Computed values

Task: estimate the r2SCAN+rVV10 shifted to the HSE06 gap result for RbAcSeS (R3m).
Answer: onset of direct absorption at 1 per μm 3.77 eV, calculated onset above band gap 0.15 eV, onset of direct absorption at 10 per μm 3.95 eV, direct absorption at 589 nm 0.00 per μm and efficiency of an ideal solar cell 0.5 μm thick by direct absorption 0.3 %

Task: estimate the r2SCAN shifted to the HSE06 gap result for ZnBeS2 (zinc beryllium sulfide) (Cm, no. 8).
Answer: onset of direct absorption at 1 per μm 4.67 eV, calculated onset above band gap 0.59 eV, onset of direct absorption at 10 per μm 5.25 eV, direct absorption at 589 nm 0.00 per μm and efficiency of an ideal solar cell 0.5 μm thick by direct absorption 0.0 %

Q: What does r2SCAN shifted to the HSE06 gap give for Rb2SmTmO4 (P2/m) (remark: 4f levels left out)?
A: The onset of direct absorption at 1 per μm is 5.07 eV, the calculated onset above band gap is 0.20 eV, the onset of direct absorption at 10 per μm is 5.50 eV, the direct absorption at 589 nm is 0.00 per μm and the efficiency of an ideal solar cell 0.5 μm thick by direct absorption is 0.0 %.

Q: What does r2SCAN shifted to the HSE06 gap + SOC give for AcIBrF (R3m, no. 160)?
A: The onset of direct absorption at 1 per μm is 4.30 eV, the calculated onset above band gap is 0.08 eV, the onset of direct absorption at 10 per μm is 5.42 eV, the direct absorption at 589 nm is 0.00 per μm and the efficiency of an ideal solar cell 0.5 μm thick by direct absorption is 0.0 %.

Q: What does r2SCAN+rVV10 shifted to the HSE06 gap give for C12H16Br2N4NiO4 (P21/c, no. 14)?
A: The onset of direct absorption at 1 per μm is 4.54 eV, the calculated onset above band gap is 0.60 eV, the onset of direct absorption at 10 per μm is 5.10 eV, the direct absorption at 589 nm is 0.00 per μm and the efficiency of an ideal solar cell 0.5 μm thick by direct absorption is 0.0 %.

Task: estimate the r2SCAN+rVV10 shifted to the HSE06 gap result for KTl2SbCl6 (R3, no. 146).
Answer: onset of direct absorption at 1 per μm 3.96 eV, calculated onset above band gap 0.05 eV, onset of direct absorption at 10 per μm 4.35 eV, direct absorption at 589 nm 0.00 per μm and efficiency of an ideal solar cell 0.5 μm thick by direct absorption 0.0 %

Q: What does r2SCAN+rVV10 shifted to the HSE06 gap give for C3H8CaNO7P (P21)?
A: The onset of direct absorption at 1 per μm is 6.97 eV, the calculated onset above band gap is 0.23 eV, the onset of direct absorption at 10 per μm is 7.12 eV, the direct absorption at 589 nm is 0.00 per μm and the efficiency of an ideal solar cell 0.5 μm thick by direct absorption is 0.0 %.

Q: What does r2SCAN shifted to the HSE06 gap give for LiBi(CO3)2 (R-3, no. 148)?
A: The onset of direct absorption at 1 per μm is 5.35 eV, the calculated onset above band gap is 0.18 eV, the onset of direct absorption at 10 per μm is 5.36 eV, the direct absorption at 589 nm is 0.00 per μm and the efficiency of an ideal solar cell 0.5 μm thick by direct absorption is 0.0 %.

Task: estimate the r2SCAN shifted to the HSE06 gap result for Sc3O3(PO4) (R3m, no. 160).
Answer: onset of direct absorption at 1 per μm 6.91 eV, calculated onset above band gap 0.28 eV, onset of direct absorption at 10 per μm 7.05 eV, direct absorption at 589 nm 0.00 per μm and efficiency of an ideal solar cell 0.5 μm thick by direct absorption 0.0 %

Task: estimate the r2SCAN+rVV10 shifted to the HSE06 gap result for NH4InBr4 (I41/a, no. 88).
Answer: onset of direct absorption at 1 per μm 4.05 eV, calculated onset above band gap 0.03 eV, onset of direct absorption at 10 per μm 4.54 eV, direct absorption at 589 nm 0.00 per μm and efficiency of an ideal solar cell 0.5 μm thick by direct absorption 0.0 %

Q: What does r2SCAN+rVV10 shifted to the HSE06 gap give for C12H14Cl2I4N2Pb (P21/c, no. 14)?
A: The onset of direct absorption at 1 per μm is 2.86 eV, the calculated onset above band gap is 0.00 eV, the onset of direct absorption at 10 per μm is 3.63 eV, the direct absorption at 589 nm is 0.00 per μm and the efficiency of an ideal solar cell 0.5 μm thick by direct absorption is 5.8 %.

Q: What does r2SCAN+rVV10 shifted to the HSE06 gap give for C15H18N2O (P1, no. 1)?
A: The onset of direct absorption at 1 per μm is 4.92 eV, the calculated onset above band gap is 0.34 eV, the onset of direct absorption at 10 per μm is 5.41 eV, the direct absorption at 589 nm is 0.00 per μm and the efficiency of an ideal solar cell 0.5 μm thick by direct absorption is 0.0 %.